Calculated properties

At the r2SCAN level, tetragonal V2Tc [No. 139] shows a calculated VBM–CBM gap of 0.00 eV.